r2SCAN gives Dy3MgBi4 (R3m) (remark: 4f moments left out) a magnetic moment of 0.00 μB/formula unit.

PBE predicts that Rb2VCl6 (I4/mmm) has a net magnetic moment of 1.00 μB/formula unit.

r2SCAN+U gives Cr8O21 (P1) a total spin moment per formula unit of 0.00 μB.

PBEsol predicts that MnCo5 (P4/mmm) (remark: doubtful) has a magnetic moment of 5.51 μB/formula unit.

r2SCAN predicts that Gd2SiI2 (P-3m1) has a net magnetic moment of 0.00 μB per formula unit.

PBEsol predicts that LaZn4Ga (P-6m2) has a magnetic moment of 0.00 μB per formula unit.

PBE predicts that Co4Al3C2 (P4/mmm) (remark: another spin order may be lower) has a magnetic moment of 0.95 μB per formula unit.

r2SCAN predicts that LiSbO2 (C2/c) has a magnetic moment of 0.00 μB/formula unit.

HSE06 predicts that EuPtAl2 (R-3m) (remark: another spin order may be lower) has a total spin moment per formula unit of 7.69 μB.

r2SCAN gives KMg4(PO4)3 (Pnnm) a magnetic moment of 0.00 μB/formula unit.

r2SCAN gives ZrIn3 (I4/mmm) a net moment of 0.00 μB/formula unit.

HSEsol gives TcAlSi (P4/nmm) a net magnetic moment of 0.00 μB/formula unit.